DFT results

| Formula | Space group | Theory | Result |
|---|---|---|---|
| rock salt silicon carbide | - | LDA | unit-cell volume 64.91 Å³; number of formula units Z 4 |
| orthorhombic HfTi2N3 | Immm | PBEsol | unit-cell volume 120.8 Å³; number of atoms in the cell 12 |
| HfZrCN | P4/mmm | PBE | unit-cell volume 49.37 Å³; number of atoms in the cell 4; volume per atom 12.34 Å³ |
| imiterite Ag2HgS2 | - | SOGGA | unit-cell volume (Z = 2) 192.6 Å³ |
| tetragonal HgSe (mercury selenide) | P4_2/mnm | PBEsol | unit-cell volume 244.9 Å³; number of atoms in the cell 8; volume per atom 30.61 Å³ |
| tetragonal PdCuAl2 | P4/mmm | r²SCAN+D3(BJ)-ATM | unit-cell volume 53.86 Å³; number of formula units Z 1; volume per atom 13.47 Å³ |
| cubic MnCoAlSi | F-43m | PBE | unit-cell volume 179.2 Å³; number of formula units Z 4 |
| trigonal Sr3ZrTi2O9 | P-3m1 | WC | unit-cell volume 188.6 Å³; number of atoms in the cell 15 |
| orthorhombic Ba2CaAs2 | Cmc2_1 | PBEsol | unit-cell volume 692.7 Å³; number of atoms in the cell 20; volume per atom 34.64 Å³ |
| Mg2NdNi9 | R-3m | PBE | unit-cell volume (hexagonal axes) 487.1 Å³; number of atoms in the cell 36 |
| monoclinic Ag2Al2SO3 | Pc | r2SCAN | unit-cell volume 233.3 Å³; number of formula units Z 2 |
| rhombohedral CH | R-3m | rev-vdW-DF2 | unit-cell volume (hexagonal axes, 24 atoms) 155.3 Å³ |
| orthorhombic Y2Au5Zn5 | Pmmm | r2SCAN | unit-cell volume 218.9 Å³; number of atoms in the cell 12 |
| Ag4Cl3Br | I-42m | GFN1-xTB (tight binding) | unit-cell volume (16 atoms) 458.3 Å³ |
| Sc2GaN3 | I4/mmm | HSE06 | unit-cell volume (12 atoms) 129.7 Å³; volume per atom 10.81 Å³ |
| Rh4CuNiAl6 | C2/m | PET-OMat-S (machine-learned potential) | unit-cell volume (Z = 2) 319.5 Å³ |
| tetragonal BaSrNb2O6 | P4/mmm | MACE-MPA-0 (machine-learned potential) | unit-cell volume 139.3 Å³; number of atoms in the cell 10 |
| CsNa3La2Ru2O12 | P-4m2 | r2SCAN | unit-cell volume 304.3 Å³; number of formula units Z 1 |
| monoclinic Zr4Ag | C2/m | r2SCAN | unit-cell volume (Z = 2) 220.0 Å³ |
| TiRhBi | F-43m | LDA | unit-cell volume 232.4 Å³; number of formula units Z 4 |
| orthorhombic Ca2MgPAs | Cmc2_1 | PET-OMat-S (machine-learned potential) | unit-cell volume 496.0 Å³; number of formula units Z 4; volume per atom 24.80 Å³ |
| cubic Sn3PbSe4 | Pm-3m | PBE | unit-cell volume 226.1 Å³; number of formula units Z 1 |
| trigonal La2Al3LuO9 | P3m1 | BEEF-vdW | unit-cell volume 187.0 Å³; number of formula units Z 1; volume per atom 12.47 Å³ |
| monoclinic Cs5Ag5ZnAs4 | P2/m | r2SCAN | unit-cell volume (Z = 1) 536.6 Å³; volume per atom 35.77 Å³ |